First-principles data

With SevenNet-0 (machine-learned potential), we obtain for L12 VPd3 (remark: not the ground state) a unit cell volume (4 atoms) of 59.46 Å³ and a volume per atom of 14.87 Å³. Calculations on ordered GaP0.6Sb0.4 (space group R3m) with GGA-PBEsol yield a volume of the conventional unit cell (hexagonal axes, 30 atoms) of 699.9 Å³. With GGA-PBEsol, we obtain for Cu2ZnSnS3Se (space group Cc) a volume of the conventional unit cell of 649.7 Å³, a number of atoms in the cell of 32 and a volume per atom of 20.30 Å³. With GGA-PBEsol, we obtain for LuMg2Ni (space group Fm-3m) a conventional cell volume (Z = 4) of 294.2 Å³. Calculations on NbPt2S2Se4 (space group P3m1) with r2SCAN+D3(BJ) yield a unit cell volume (9 atoms) of 190.4 Å³. With r²SCAN, we obtain for Fe8Ga (space group C2/m) a conventional cell volume of 214.4 Å³ and a number of formula units Z of 2. With GGA-PBEsol, we obtain for Ti5AlSn2 (space group I4/mcm) a unit-cell volume of 561.6 Å³ and a number of atoms in the cell of 32. With MS-PBEl, we obtain for ZrPdSn (space group P63mc) a unit-cell volume of 120.2 Å³ and a number of atoms in the cell of 6. Calculations on Cs3Li2Mn3Se6 (space group F222) with r²SCAN yield a volume of the conventional unit cell (Z = 4) of 1585 Å³. Calculations on ZnTa2S6 (space group P-31m) with r2SCAN+D4 yield a unit-cell volume of 185.0 Å³, a number of atoms in the cell of 9 and a volume per atom of 20.55 Å³. With r2SCAN+U+rVV10, we obtain for CuSbF5 (space group C2/c) a unit cell volume of 393.4 Å³ and a number of atoms in the cell of 28. With PET-OMat-S (machine-learned potential), we obtain for ZrNbF6 (space group Fm-3m) a unit cell volume of 615.7 Å³, a number of formula units Z of 4 and a volume per atom of 19.24 Å³.